## SC16 AlAs
AM05 results
unit cell volume: 340.7 Å³
number of formula units Z: 8

## Pd4S (C2/m)
r2SCAN results
unit cell volume (Z = 2): 158.9 Å³

## rhombohedral ScLuO3 (R-3c)
r2SCAN results
unit cell volume (hexagonal axes): 399.3 Å³
number of formula units Z: 6
volume per atom: 13.31 Å³

## LiIn2SbTe2 (I-4m2)
PET-OMAD-S (machine-learned potential) results
unit cell volume (Z = 2): 397.4 Å³